the InxGa1−xN (x = 0.375)/InxAl1−xN (x = 0.375) interface, coherently strained to (0001)-oriented In0.375Ga0.625N was studied in HSE06 with spin–orbit coupling (remark: this method failed a lab check: barrier for holes), where its valence band offset Ev(first layer) − Ev(second layer) equals 0.345 eV.
the β-Ga2O3/β-(AlxGa1−x)2O3 (x = 0.625) interface, coherently strained to (010)-oriented β-Ga2O3 was studied in a dielectric-dependent hybrid with spin–orbit coupling (remark: this method failed a lab check: barrier for holes), where its valence band offset Ev(first layer) − Ev(second layer) equals 0.0565 eV.
the BaxPb1−xHfO3 (x = 0.5)/LaInO3 interface, coherently strained to (001)-oriented Ba0.5Pb0.5HfO3 was studied in a dielectric-dependent hybrid with spin–orbit coupling, where its valence band offset Ev(first layer) − Ev(second layer) equals 0.314 eV, its calculated energy gap of the first layer equals 4.485 eV and its calculated energy gap of the second layer equals 4.757 eV.
β-Al0.5In0.25Ga1.25O3/β-Al1.5Ga0.5O3 on β-Al0.5Ga1.5O3(−201) was studied in a dielectric-dependent hybrid with spin–orbit coupling (remark: this method failed a lab check: barrier for holes), where its valence band offset Ev(first layer) − Ev(second layer) equals 0.586 eV.
Within HSE06 with spin–orbit coupling, the GaN/In0.1875Al0.1875Ga0.625N interface, coherently strained to (10−10)-oriented GaN (remark: this method failed a lab check: barrier for holes) is found to have a valence band offset Ev(first layer) − Ev(second layer) of 0.006 eV.
the β-Al0.5In0.25Ga1.25O3/β-Ga2O3 interface, coherently strained to (010)-oriented β-Al0.5Ga1.5O3 was studied in a dielectric-dependent hybrid with spin–orbit coupling (remark: this method failed a lab check: barrier for holes), where its valence band offset Ev(first layer) − Ev(second layer) equals 0.157 eV.
Within a dielectric-dependent hybrid with spin–orbit coupling, β-Al1.25In0.25Ga0.5O3/β-Al0.5Ga1.5O3 on β-Al0.5Ga1.5O3(010) (remark: this method failed a lab check: barrier for holes) is found to have a valence band offset Ev(first layer) − Ev(second layer) of -0.186 eV.
InP/AlAs0.25P0.3125Sb0.4375 on InP(001) was studied in HSE06 with spin–orbit coupling, where its valence band offset Ev(first layer) − Ev(second layer) equals -0.368 eV, its calculated energy gap of the first layer equals 1.384 eV and its calculated energy gap of the second layer equals 1.409 eV.